First-principles data

Crystal  Space group  System  Functional  Remark  Result
rutile GeO2  -  nearest-neighbor As(Ge)–Al(Ge) pair  HSE  -  μ_spin(q = 0) 0 μ_B
Al4NPAs2  No. 111  under biaxial strain of -2% in the (001) plane  r²SCAN  without LO-TO splitting  highest phonon wavenumber at q = 0 (without LO–TO splitting) 526 cm⁻¹